HfS2 (Pnma) | r2SCAN+rVV10 | unit cell volume (Z = 12): 804.2 Å³
CsHg2F5 (Immm) | r2SCAN | conventional cell volume: 270.2 Å³ | number of atoms in the cell: 16